Calculated properties

HfMn5 (space group F-43m) was studied in DFT-r2SCAN, where its calculated energy band gap equals 0.00 eV.
Within DFT-r2SCAN, hexagonal CaPd2Al3 (space group P6/mmm, No. 191) is found to have a calculated energy band gap of 0.00 eV.
tetragonal AgCd2InS4 (space group I-42m, No. 121) (external pressure of 3 GPa) was studied in GW (G₀W₀@HSE06), where its calculated energy band gap equals 2.06 eV.
Within r2SCAN+rVV10, Na8Bi2Te (space group Immm) is found to have a calculated energy band gap of 0.43 eV.